Computed values

orthorhombic Pt2Ge3(100)/hexagonal AlN(10-10) / r²SCAN+rVV10 / shortest distance across: 2.09 Å